Computed values

Within r2SCAN+rVV10 with HSE06 band edges, ZrS3 on SnS2 (remark: this method failed a lab check: barrier for holes) is found to have a VBM of SnS₂ relative to ZrS₃ of -0.730 eV. a bilayer with HfNBr on top of GaGeTe was studied in r2SCAN+rVV10 with HSE06 band edges (remark: this method failed a lab check: barrier for holes), where its VBM of GaGeTe relative to HfNBr equals 1.742 eV. Within r2SCAN+rVV10 with HSE06 band edges, a bilayer with GaGeTe on top of MoSi₂N₄ (remark: this method failed a lab check: barrier for holes) is found to have a VBM of MoSi₂N₄ relative to GaGeTe of -0.634 eV. Within r2SCAN+rVV10 with HSE06 band edges, a bilayer with YOBr on top of HfSeS (remark: this method failed a lab check: barrier for holes) is found to have a VBM of HfSeS relative to YOBr of 1.88 eV.